First-principles data

Crystal  Symmetry  System  Functional  Remark  Result
AgBi5Te8  F-43m  at 300 K  r²SCAN+rVV10  -  cubic forces at classical thermal displacements percent of harmonic 25; four phonon percent of heat carrying phonons scattering 15; tunnelling percent of conductivity 31
trigonal Bi<sub>2</sub>Pb<sub>2</sub>Se<sub>5</sub>  P-3m1  -  r²SCAN+rVV10  -  mean phonon frequency (Pb) 61 cm-1; mean phonon frequency (Bi) 71 cm-1; mean phonon frequency (Se) 117 cm-1
Hf2TcAl  Fm-3m  -  DFT (r2SCAN)  -  volume 18.0 Å³/atom
orthorhombic Fe<sub>2</sub>Pd<sub>3</sub>  Cmcm  -  DFT (r2SCAN)  -  states at the Fermi level per eV per atom of its element (Fe 3d) 0.63; states at the Fermi level per eV per atom of its element (Pd 4d) 0.21
rhombohedral Cd<sub>4</sub>NaP<sub>3</sub>  R-3m  -  r²SCAN+SOC  The undoped crystal's own electrons and holes change the coefficient by 10 μV/K or more up to 10¹⁸ per cm³ at 600 K and up to 10¹⁹ at 900 K, and the second set's often at heavier doping and lower temperature too. Those values, of which some even have their sign reversed, hang on the gap, and on giving electrons and holes the same relaxation time. r2SCAN usually makes a gap too narrow. HSE06 gives these bands a gap of 0.65 eV  undoped Seebeck coefficient with scattering by density of states (300 K) -621 μV/K; undoped Seebeck coefficient with scattering by density of states (600 K) -306 μV/K; undoped Seebeck coefficient with scattering by density of states (900 K) -207 μV/K
orthorhombic AlBiS<sub>5</sub>Sr<sub>2</sub>  Cmc2<sub>1</sub>  -  DFT (r2SCAN)  signs depend on the cell's orientation  second-harmonic coefficient (d32) 5.66 pm/V; second-harmonic coefficient (d33) 2.40 pm/V; second-harmonic coefficient (d31) -0.16 pm/V
orthorhombic Ag<sub>4</sub>Ga<sub>2</sub>Y  Cmmm  -  DFT (r2SCAN)  -  bulk modulus 92 GPa
rhombohedral N<sub>2</sub>ScTi  R-3m  -  DFT (r2SCAN)  -  resistivity at 300 K of a square wire 8 nm wide in r2SCAN, with any correction for spin-orbit coupling 28.5 μΩ cm; Drude lifetime of the electrons at 300 K in r2SCAN, with any correction for spin-orbit coupling 9.9 fs; phonon-limited resistivity at 77 K by Ziman's formula in r2SCAN, with any correction for spin-orbit coupling 0.72 μΩ cm; plasma energy in r2SCAN, with any correction for spin-orbit coupling 5.74 eV; rise of the phonon-limited resistivity with temperature at 300 K in r2SCAN, with any correction for spin-orbit coupling 0.490 % per K; ratio of the highest to the lowest resistivity by direction in r2SCAN, with any correction for spin-orbit coupling 1.06